First-principles data

Within DFT (r2SCAN), TiRhPtZn (space group I$\bar{4}$m2, No. 119) is found to have an energy above hull of 0.0 meV/atom, a cohesive energy of 5.20 eV/atom, a states at Fermi level of 0.32 per eV per atom, an unenhanced Sommerfeld coefficient of 3.00 mJ/(mol K²), a density of 11.96 g/cm³ and a formation energy with spin-orbit coupling of -0.873 eV/atom.
Within DFT (r2SCAN), TiV$_{5}$Pt$_{2}$ (space group P$\bar{4}$m2, No. 115) is found to have an energy above hull of 16 meV/atom, a cohesive energy of 5.45 eV/atom, a states at Fermi level of 0.87 per eV per atom, an unenhanced Sommerfeld coefficient of 16.40 mJ/(mol K²), a density of 10.25 g/cm³ and a formation energy with spin-orbit coupling of -0.538 eV/atom.
FeBe$_{4}$Al (space group F$\bar{4}$3m, No. 216) was studied in DFT (r2SCAN), where its energy above hull equals 0.0 meV/atom, its cohesive energy equals 4.10 eV/atom, its states at Fermi level equals 0.26 per eV per atom, its unenhanced Sommerfeld coefficient equals 3.66 mJ/(mol K²) and its density equals 3.63 g/cm³.
Within r2SCAN+rVV10, LaIn$_{2}$Bi (space group P4/mmm, No. 123) is found to have an energy above hull of 19 meV/atom, a cohesive energy of 3.65 eV/atom, a states at Fermi level of 0.48 per eV per atom, an unenhanced Sommerfeld coefficient of 4.52 mJ/(mol K²), a density of 8.52 g/cm³ and a formation energy with spin-orbit coupling of -0.629 eV/atom.
MgTi$_{2}$Ni$_{3}$ (space group P4/mmm, No. 123) was studied in DFT (r2SCAN), where its energy above hull equals 37 meV/atom, its cohesive energy equals 4.50 eV/atom, its states at Fermi level equals 0.81 per eV per atom, its unenhanced Sommerfeld coefficient equals 11.40 mJ/(mol K²) and its density equals 5.92 g/cm³.
Within DFT (r2SCAN), La$_{2}$RhCuGe$_{4}$ (space group Amm2, No. 38) is found to have an energy above hull of 0.0 meV/atom, a cohesive energy of 4.90 eV/atom, a states at Fermi level of 0.37 per eV per atom, an unenhanced Sommerfeld coefficient of 6.88 mJ/(mol K²) and a density of 7.47 g/cm³.
Within DFT (r2SCAN), CoNi$_{2}$GeH (space group P4/mmm, No. 123) is found to have an energy above hull of 39 meV/atom, a cohesive energy of 4.17 eV/atom, a states at Fermi level of 0.23 per eV per atom, an unenhanced Sommerfeld coefficient of 2.70 mJ/(mol K²) and a density of 8.97 g/cm³.
Within DFT (r2SCAN), Rb$_{3}$Re$_{2}$O$_{8}$ (space group R$\bar{3}$m, No. 166) is found to have an energy above hull of 12 meV/atom, a cohesive energy of 5.07 eV/atom, a states at Fermi level of 0.54 per eV per atom, an unenhanced Sommerfeld coefficient of 16.6 mJ/(mol K²), a density of 5.12 g/cm³ and a formation energy with spin-orbit coupling of -1.975 eV/atom.